Simulation summary

| formula | space group | case | functional | average κ_L at room temperature (HSE06, BTE) [W m-1 K-1] | phonon thermal conductivity κ_ph at room temperature in the direction of poorest heat conduction, calculated with HSE06 [W m-1 K-1] | ratio of κ_L along the most conductive direction to that along the least conductive at room temperature (Boltzmann transport, HSE06) | phonon ⟨Γ/ω⟩ at room temperature (HSE06, BTE) [%] | fractional contribution of the wave-like channel to κ_ph at room temperature (BTE, HSE06 force constants) [%] |
|---|---|---|---|---|---|---|---|---|
| AlC2P | I-42d, #122 | temperature: 300 | Boltzmann equation in the hybrid HSE06 | 244.67 | 234.8 | 1.06 | 0.18 | 0.26 |